formula & symmetry & case & method & result \\
\hline
Li$_{4}$Al$_{3}$Ge$_{3}$O$_{12}$Cl sodalite & - & - & r2SCAN & static dielectric constant 5 \\
AlB2N2P & I-4m2 & -2.4% uniaxial strain along [100] & r2SCAN & theoretical band gap 1.0 eV \\
TiTaAl2 & P4/mmm & - & PET-OMAD-S (machine-learned potential) & lowest optical phonon at the zone centre (negative if imaginary) 134.9 cm⁻¹ \\
BaCuB2O5 & C2 & - & HSE06 & theoretical band gap 3.9 eV \\
Ru$_{2}$RhPt & P4mm & - & PET-MAD-S 1.6 (machine-learned potential) & elastic constant C44 153.5 GPa; Poisson's ratio (Hill average) 0.270; longitudinal speed of sound in a polycrystal 5.475 km/s; transverse speed of sound in a polycrystal 3.072 km/s; elastic Debye temperature 422.4 K \\
CuHgSeBr & Pmma & - & r2SCAN+D4 & mean electron effective mass 0.35 m_e \\
RbAlTe$_{2}$ & I4/mcm & - & PBE & net magnetic moment 0.0 μB/atom \\
PdGa$_{2}$Cl$_{6}$ & Fm$\bar{3}$m & - & r2SCAN+rVV10 & theoretical band gap 0.9 eV \\